Simulation summary

Task: estimate the r2SCAN+D3 result for kesterite Cu2GeS4Zn in No. 82.
Answer: unit cell volume 291.5 Å³ and number of formula units Z 2

Task: estimate the PBEsol result for BaN2Th in No. 194.
Answer: cell volume V 152.6 Å³, number of atoms in the cell 8 and volume per atom 19.08 Å³